Crystal & Symmetry & Theory & Result \\
\hline
Ba3Fe2B4C4AsP & Aea2, #41 & r2SCAN meta-GGA & cell volume 930.0 Å³; number of formula units Z 4 \\
LaNb3Ga2B4 & Pmmm, #47 & r2SCAN meta-GGA & volume of the conventional unit cell 135.5 Å³; number of atoms in the cell 10; volume per atom 13.55 Å³ \\
Cd2SSe & R3m, #160 & PET-MAD-S 1.6 (machine-learned potential) & volume of the conventional unit cell (hexagonal axes) 324.5 Å³; number of formula units Z 3 \\
ordered ZnSn0.25Ge0.25Si0.5N2 & P1, #1 & DFT (PBEsol) & conventional cell volume (16 atoms) 180.4 Å³ \\
Hg2MgTe3 & I4/mmm, #139 & HSEsol & unit cell volume (Z = 2) 320.2 Å³; volume per atom 26.68 Å³ \\
Fe5Si7 & I4mm, #107 & DFT (PBEsol) & unit cell volume (24 atoms) 296.6 Å³; volume per atom 12.36 Å³ \\
GdInGe30Te24Se8 & Cm, #8 & r²SCAN+rVV10 & conventional cell volume (128 atoms) 3419 Å³; volume per atom 26.71 Å³ \\
CaSnCl4 & P4/nmm, #129 & rev-vdW-DF2 & unit cell volume (Z = 2) 307.7 Å³ \\
RuIr2Cu & P4/mmm & rev-vdW-DF2 & volume of the conventional unit cell 54.27 Å³; number of formula units Z 1 \\
Ga2PAs & P3m1, #156 & DFT (PBE) & volume of the conventional unit cell 88.94 Å³; number of formula units Z 1 \\
AlHAsO4(OH) & Cc & r²SCAN+rVV10 & unit-cell volume 341.3 Å³; number of atoms in the cell 36 \\
CaTiGa & P4/nmm, #129 & DFT (PBEsol) & unit cell volume (6 atoms) 134.3 Å³ \\
Cu2Hg2N & P4/mmm, #123 & DFT (PBE) & volume of the unit cell 88.96 Å³; number of atoms in the cell 5 \\
NiPtAg2Co4 & P4/mmm, #123 & DFT (PBEsol) & cell volume V (16 atoms) 204.0 Å³; volume per atom 12.75 Å³ \\
In2BAlN4 & I-4, #82 & r2SCAN meta-GGA & unit cell volume 178.4 Å³; number of atoms in the cell 16 \\
ordered Sn0.25Ge0.75Te & R3m, #160 & r²SCAN+rVV10 & cell volume (hexagonal axes, 24 atoms) 691.4 Å³; volume per atom 28.81 Å³ \\
ordered HgTe0.75S0.25 & P-4m2, #115 & r2SCAN meta-GGA & volume of the unit cell (8 atoms) 263.2 Å³ \\
B4NPAs2 & P-4m2, #115 & GFN1-xTB (tight binding) & unit cell volume 88.31 Å³; number of formula units Z 1 \\
Hf4InGeN2 & P-6m2, #187 & r²SCAN+SOC & volume of the conventional unit cell 127.4 Å³; number of formula units Z 1 \\
Pt3Ga4Sn3 & Im-3m, #229 & r2SCAN meta-GGA & unit cell volume 768.8 Å³; number of formula units Z 4 \\
D019 WCo3 & P6_3/mmc, #194 & PET-OMat-S (machine-learned potential) & cell volume (Z = 2) 92.18 Å³ \\
Ag6HgGa & P4/mmm, #123 & vdW-DF3-opt2 & cell volume (Z = 1) 140.8 Å³; volume per atom 17.60 Å³ \\
Au2Bi2O2SeS & Imma, #74 & DFT (PBEsol) & unit cell volume (Z = 4) 594.0 Å³ \\
HfO2 & Pca21 & DFT-LDA & unit-cell volume 127.8 Å³; number of atoms in the cell 12 \\